Simulation summary

wurtzite AlN by HSE06 => unit cell volume 41.48 Å³, number of atoms in the cell 4
Hf3Ge3N8 (R-3m) by OFR2 => cell volume (hexagonal axes) 489.7 Å³, number of formula units Z 3
TlSe-type TlInTe2 (I4/mcm) by PET-OMat-S (machine-learned potential) => conventional cell volume (Z = 4) 558.6 Å³
Sr4SeS3 (Pm-3m) by r2SCAN+D3(BJ) => unit cell volume 224.0 Å³, number of formula units Z 1, volume per atom 28.01 Å³